Calculated properties

rhombohedral ZnPdO$_2$ (space group No. 166) by GGA-PBEsol => conventional cell volume (hexagonal axes, Z = 3) 136.9 Å³, volume per atom 11.41 Å³
TiNbVN3 (space group Imm2) by r2SCAN+rVV10 (remark: doubtful) => conventional cell volume (12 atoms) 117.9 Å³